DFT results

Ti2InC (R3m) was studied in N12, where its average DOS within approximately ±0.2 eV of the Fermi level equals 0.364 states/eV per atom and its average electron speed at the Fermi level equals 3.905 10⁵ m/s. the (11-20) HfZrC surface (P3m1) (8.2-Å-thick slab) was studied in r2SCAN meta-GGA, where its average DOS within approximately ±0.2 eV of the Fermi level equals 0.811 states/eV per atom. L12 NiAu3 was studied in HSE12s (remark: doubtful), where its average DOS within approximately ±0.2 eV of the Fermi level equals 0.292 states/eV per atom and its average electron speed at the Fermi level equals 9.090 10⁵ m/s. Zr2FeSi2 (C2/m) (uniaxial strain ∥ [001]: -1.5%, transverse dimensions constant) was studied in MS0, where its average DOS within approximately ±0.2 eV of the Fermi level equals 0.435 states/eV per atom. ScY2P (R-3m) was studied in optB88-vdW, where its average DOS within approximately ±0.2 eV of the Fermi level equals 1.566 states/eV per atom and its average electron speed at the Fermi level equals 1.608 10⁵ m/s. Within WC, rock-salt HgTe (Fm-3m) (at 1 GPa) is found to have an average DOS within approximately ±0.2 eV of the Fermi level of 0.549 states/eV per atom and an average electron speed at the Fermi level of 8.671 10⁵ m/s. Within r2SCAN+D3(BJ), Ga2SbN2As (P3m1) is found to have an average DOS within approximately ±0.2 eV of the Fermi level of 0.135 states/eV per atom. V2Co3Ni (Cmmm) (at 10 GPa) was studied in DFT-LDA, where its average DOS within approximately ±0.2 eV of the Fermi level equals 1.110 states/eV per atom.